monoclinic CPNBr2 (P21)
functional: r2SCAN+D4
density ρ: 2.78 g/cc

monoclinic NaMnO2 (P21/c)
functional: r2SCAN+U
density ρ: 4.29 g/cc
experiment: NaMnO2 (β, Pmmn): density 4.2 g/cm³

GeP2 (P-421m)
functional: r2SCAN
density ρ: 3.43 g/cc
E_coh per atom: 3.56 eV atom⁻¹

orthorhombic BaYCuS3 (Cmcm)
functional: r2SCAN
density ρ: 4.61 g/cc
decomposition energy (negative if stable): -59 meV atom⁻¹
E_coh per atom: 5.14 eV atom⁻¹